Calculated properties

We ran AK13 on Na2SrBiF in P4/mmm, no. 123 and found that its direction-averaged optical dielectric constant is 6.452 and its directionally averaged long-wavelength refractive index is 2.540. We ran DFT-PBEsol on CaBi2O6 in P-31m, no. 162 (remark: doubtful) and found that its direction-averaged optical dielectric constant is 4.771 and its directionally averaged long-wavelength refractive index is 2.184. When SrAcAlO4 in I4mm, no. 107 is calculated with HLE16, the direction-averaged optical dielectric constant is 3.643, the directionally averaged long-wavelength refractive index is 1.909 and the birefringence (n_e − n_o) is -0.001. We ran DFT-r2SCAN on Ag2PbZrS2Se2 in C2 (remark: doubtful) and found that its direction-averaged optical dielectric constant is 8.206 and its directionally averaged long-wavelength refractive index is 2.865. When BaCaTi2O6 in R3, no. 146 is calculated with DFT-PBEsol, the direction-averaged optical dielectric constant is 4.893, the directionally averaged long-wavelength refractive index is 2.212 and the birefringence (n_e − n_o) is -0.222. We ran r2SCAN+D3(BJ)-ATM on CuCNS in P63mc, no. 186 (biaxially strained by +1% in the (10-10) plane, cell otherwise fixed) and found that its direction-averaged optical dielectric constant is 4.521 and its directionally averaged long-wavelength refractive index is 2.126. When Cs2TlInTe2 in Pm, no. 6 ((2,2) superlattice) is calculated with DFT-PBEsol, the direction-averaged optical dielectric constant is 7.439 and the directionally averaged long-wavelength refractive index is 2.727.